Q: What does r2SCAN meta-GGA give for chalcopyrite MnGeAs2?
A: The a-axis lattice constant is 5.826 Å and the c lattice constant is 11.073 Å.

Task: estimate the r2SCAN meta-GGA result for the strontium protactinium oxide SrPa4O10 (I4/mmm).
Answer: net spin magnetic moment including spin–orbit interaction 1.23 μB per formula unit

Q: What does r2SCAN with spin–orbit coupling give for C10H14Br2ClN (P-1)?
A: The spin-splitting energy ΔE (VB) is 0.00 meV, the α (VB spin splitting) is 0.00 eV Å, the spin splitting of the conduction band is 0.00 meV and the conduction band spin splitting parameter α_c is 0.00 eV Å.

Q: What does r2SCAN+U give for CoO2H (R-3m)?
A: The energy above hull (E_hull) is 8 meV per atom and the ρ is 5.03 g cm⁻³.
When it is measured, the density is 4.931 g/cm³ (heterogenite, calculated from X-ray cell).

Task: estimate the r2SCAN+U result for Rb2Pu2O5 (P4/mmm).
Answer: mean Bader charge on rubidium atoms 0.82 e, mean Bader charge on plutonium atoms 2.34 e and mean Bader charge on oxygen atoms -1.27 e

Q: What does r2SCAN meta-GGA give for VMn3Co4 (I4/mmm)?
A: The C11 is 352 GPa, the C12 is 62.1 GPa, the C13 is 122 GPa, the C33 is 285 GPa, the C44 is 145 GPa and the C66 is 82.9 GPa.

Task: estimate the r2SCAN meta-GGA result for Be2ZnS2Se (Cmc21).
Answer: CBM effective mass 0.42 m0

Task: estimate the r2SCAN meta-GGA result for Zn2GeAs3 (Cc).
Answer: volume per atom 22.3 A^3/atom

Task: estimate the r2SCAN+rVV10 result for CsCl-type TbMg (100) on a face-centered cubic Al (100) substrate.
Answer: work of separation (WoS) 2.40 J m⁻², shortest nearest-neighbour distance across the interface 2.82 Å and contact potential -1.47 eV

Q: What does r2SCAN meta-GGA give for RbPrHP3O10 (P-1) (remark: 4f levels left out)?
A: The energy above hull (E_hull) is 0.0 meV per atom and the ρ is 3.57 g cm⁻³.

Task: estimate the r2SCAN meta-GGA result for CaMg3Al8 intermetallic (P3m1).
Answer: unscreened free-electron (Drude) plasma energy 5.43 eV, minimum unscreened ħω_p over polarizations 4.79 eV, lowest plasmon excitation energy 14.00 eV, plasmonic FOM (−Re ε/Im ε) at 633 nm 0.99, percentage of solar radiation absorbed by an opaque slab 19 % and luminous transmittance of a 10 nm thick film 14 %

Task: estimate the r2SCAN meta-GGA result for the strontium silver hafnium sulfide Sr2AgHfS5 (Cmc21).
Answer: N(E_F) with SOC 0.31 per eV per atom

Q: What does r2SCAN meta-GGA give for CaCuGeO4·H2O (P21/c)?
A: The C44 is 50.8 GPa, the C55 is 30.5 GPa, the C66 is 52.6 GPa, the C15 is 5.3 GPa, the C25 is 5.7 GPa and the C35 is -9.4 GPa.

Task: estimate the r2SCAN meta-GGA result for La3Ir2 intermetallic (R-3c).
Answer: ε″ (interband, 3 eV) 17 and ε″ (interband, 5 eV) 8.3

Q: What does r2SCAN meta-GGA give for RbCdIrBr4Cl2 (C2)?
A: The hole effective mass (harmonic mean over directions) is 2.366 m0, the maximum phonon frequency at Γ (simulation cell) is 310.4 cm⁻¹ and the alloy formation enthalpy from the P312 parent compounds RbCdIrCl6 and RbCdIrBr6 is -1.440 meV per atom.

Task: estimate the HSE06 hybrid DFT result for the gallium bromide GaBr3 (P21/c).
Answer: theoretical E_g (direct) 4.45 eV and theoretical electronic band gap E_g with SOC included 4.36 eV

Q: What does r2SCAN meta-GGA give for NbAl intermetallic (Cmmm)?
A: The ε″ (interband, 0.5 eV) is 79, the ε″ (interband, 0.75 eV) is 46, the ε″ (interband, 1 eV) is 29, the ε″ (interband, 1.25 eV) is 24, the ε″ (interband, 1.5 eV) is 20 and the ε″ (interband, 2 eV) is 17.

Q: What does DFT (PBEsol) give for ordered PtSi0.75Ge0.25 (Pm) (-3% strain along [001], no Poisson relaxation) (remark: without LO-TO splitting)?
A: The highest Γ-point phonon frequency is 413 cm⁻¹.

Task: estimate the r2SCAN+U result for Mn2O(PO4) (Pnnm).
Answer: VB1–VB2 splitting in the spin channel of the VBM 0.44 eV

Task: estimate the HSE06 hybrid DFT result for a neutral Mo antisite on the Nb site (site 1 of 4) in Nb7Mo intermetallic (P4/mmm) (supercell of 32 atoms).
Answer: density of electronic states g(E) within roughly 0.4 eV on either side of the Fermi level 1.050 states/eV per atom

Q: What does r2SCAN+U give for Cr2SnSeO8 (Cmmm)?
A: The bulk modulus is 217 GPa.

Q: What does r2SCAN+rVV10 give for the rubidium tin antimonide RbSnSb (R3m)?
A: The CBM effective mass is 0.25 m0.

Q: What does r2SCAN+U give for Sr3Ni2O6 (I4/mmm)?
A: The shear modulus is 61.6 GPa, the modulus of elasticity is 157 GPa, the Poisson's coefficient ν is 0.27, the ρ is 5.43 g cm⁻³, the K is 114 GPa and the universal anisotropy factor A_U is 0.11.

Task: estimate the r2SCAN shifted to the HSE06 gap result for the calcium protactinium molybdenum oxide CaPa2MoO8 (Cmmm).
Answer: theoretical optical absorption onset relative to E_g 1.18 eV, direct-transition absorption onset at α = 10 × 10⁴ cm⁻¹ 3.12 eV, absorption coefficient at 589 nm from direct transitions 0.41 per μm and ideal solar cell efficiency for a 0.5 μm thick absorber with direct absorption only 7.2 %

Task: estimate the HSE06 hybrid DFT result for Ti on W's site in amorphous WO3 (remark: this method failed its lab check; a learned potential made the glass; the carrier often lies away from the defect).
Answer: standard deviation of the (-2/-3) trap level above E_V among sites 0.26 eV

Q: What does r2SCAN+rVV10 give for FrH2 (C2/m)?
A: The main component V_zz of the EFG tensor at Fr is 8.60 ×10²¹ V/m² and the EFG asymmetry parameter η at the Fr site is 0.16.

Q: What does r2SCAN meta-GGA give for glassy Mo-Ta (41 at.% Ta, balance Mo) (remark: a learned potential made the glass; this method failed its lab check)?
A: The κ_tot at 600 K is 13.2 W m⁻¹ K⁻¹.

Q: What does r2SCAN+rVV10 give for the chromium titanium selenide CrTi2Se6 (C2/m)?
A: The energy cost of exfoliation per unit area (ΔE_exf) is 19.2 meV Å⁻², the E_exfoliation is 68 meV per atom, the E_exf (lower-energy stacking) is 21.4 meV Å⁻², the monolayer density of states at the Fermi level is 0.16 per eV per atom and the monolayer WF is 5.93 eV.

Task: estimate the HSEsol result for SiGe4C3 (I-42m) (+4.5% biaxial strain in the (100) plane).
Answer: theoretical lowest direct bandgap 0.775 eV

Task: estimate the r2SCAN with HSE06's shift result for tantalum germanium niobium oxide glass (Ta0.67Ge0.2Nb0.13O2.4) (remark: a learned potential made the glass).
Answer: theoretical Tauc gap energy E_T 4.597 eV and RI at 633 nm 2.053

Task: estimate the HSE06 hybrid DFT result for ordered Hg0.6Zn0.4S (R3m).
Answer: theoretical lowest direct bandgap 1.011 eV

Task: estimate the r2SCAN meta-GGA result for La2Au4InGa3 (P-4m2).
Answer: main component V_zz of the EFG tensor at La 5.42 ×10²¹ V/m², EFG asymmetry parameter η at the La site 0.14, magnitude of C_Q(La) 27.0 MHz, highest-frequency La NQR line 5.77 MHz, main component V_zz of the EFG tensor at In -7.27 ×10²¹ V/m² and EFG asymmetry parameter η at the In site 0.00